Calculated properties

BEEF-vdW predicts that Ti2TaMoC3 in P1 (remark: doubtful: it includes the strain energy of another functional's geometry) has an E − E(P-1 order, 80% unlike pairs) of -4.975 meV/atom.